double perovskite Cs₂NaTbCl₆
functional: r2SCAN+rVV10
unit cell volume: 1210 Å³
number of atoms in the cell: 40
volume per atom: 30.26 Å³

MgZnSe2 (I-42d)
functional: GGA-PBEsol
unit-cell volume: 386.9 Å³
number of formula units Z: 4

HfSiO₄ (hafnium orthosilicate) (Cmmm, orthorhombic)
functional: SevenNet-l3i5 (machine-learned potential)
unit cell volume (12 atoms): 124.1 Å³

BSeF (R3m, rhombohedral)
functional: rev-vdW-DF2
volume of the conventional unit cell (hexagonal axes, 9 atoms): 144.5 Å³